r2SCAN run on CoNi₃Ge₃Sb (space group Pm) finished: highest magnetic moment on any atom = 0.78 μB, saturation magnetization = 0.00 T, absolute spin polarisation at the Fermi level = 0.0 %, FM stabilisation energy against the most favourable competing order = -16 meV per magnetic atom